Calculated properties

Within HSE06, a (11-1)-oriented BiMoO<sub>4</sub>F surface (space group #12) (outermost layer O, subsurface Mo, O and 2 O, from the bulk band edges) is found to have a valence band maximum below the vacuum level of 9.2 eV.
Within LDA, Sc2AuIn (space group P4/mmm) (at 2 GPa) is found to have a lowest zone-center optical phonon frequency (negative if imaginary) of 83.13 cm⁻¹.
Within r2SCAN, orthorhombic bismuth metasilicate (space group #36) (calculated at 300 K) is found to have a wavenumber below which vibrational modes carry 50% of the heat current of 112 cm⁻¹ and a wavenumber below which vibrational modes carry 90% of the heat current of 447 cm⁻¹.
Within HSE06+SOC, holes in the valence band of RbYTe<sub>2</sub> (space group #194) is found to have a Seebeck coefficient α for a doping density of 1e+18/cm³ at 900 K of 578 uV/K, a Seebeck coefficient α for a doping density of 1e+19/cm³ at 900 K of 381 uV/K, a Seebeck coefficient α for a doping density of 1e+20/cm³ at 900 K of 191 uV/K and a Seebeck coefficient α for a doping density of 1e+21/cm³ at 900 K of 73 uV/K.
Within LDA, rhombohedral K2InBiI6 (space group R3) (remark: doubtful: it includes the strain energy of another functional's geometry) is found to have a formation enthalpy of -1.1 eV/atom.
Within r²SCAN+rVV10, C<sub>11</sub>H<sub>16</sub>Cl<sub>3</sub>N<sub>3</sub>OV (space group #4) is found to have an average QTAIM charge of N of -1.32 e, an average QTAIM charge of H of 0.17 e, an average QTAIM charge of V of 1.99 e, an average QTAIM charge of C of 0.20 e, an average QTAIM charge of O of -0.79 e and an average QTAIM charge of Cl of -0.68 e.
Within LDA, Cd4S3Te (space group Cm) is found to have a calculated min. direct gap of 0.246 eV.
Within r²SCAN+rVV10, BiIn<sub>2</sub>S<sub>4</sub> (space group #74) is found to have a ρ × λ (worst axis) of 40.4 ×10⁻¹⁶ Ω m².
Zr<sub>2</sub>CI<sub>2</sub> (space group #164) was studied in r2SCAN, where its ρ<sub>calc</sub> equals 6.26 g/cm^3, its E<sub>compound</sub> − E<sub>competing</sub> phases equals 24 meV atom⁻¹, its crystal binding energy relative to isolated atoms equals 5.33 eV/atom and its DOS(E<sub>F</sub>) equals 0.14 per eV per atom.
Within v2-sregTM, the neutral molybdenum vacancy (site 2 of 4) in TiMo<sub>7</sub> (space group #10) (32-atom simulation cell) is found to have a density of states N(E) averaged over approximately E<sub>F</sub> ± 0.4 eV of 0.730 states/eV per atom.
Within r²SCAN+rVV10, Cs2Li4BiSb (space group Pmm2) is found to have an E_above_hull of 0.0 meV atom⁻¹, a crystal binding energy relative to isolated atoms of 2.33 eV/atom, a ρ<sub>calc</sub> of 4.04 g/cm^3 and a SOC-corrected formation energy of -0.653 eV/atom.
cubic antiperovskite Sr3GeO (space group Pm-3m) was studied in r²SCAN+rVV10, where its Pugh ratio (K/G) equals 1.23, its longitudinal sound velocity v<sub>L</sub> equals 4.90 km s⁻¹, its transverse sound velocity equals 3.06 km s⁻¹, its mean acoustic wave velocity equals 3.37 km s⁻¹, its Debye temperature (Θ<sub>D</sub>) equals 342 K and its minimal lattice thermal conductivity (k<sub>min</sub>) equals 0.71 W m⁻¹ K⁻¹.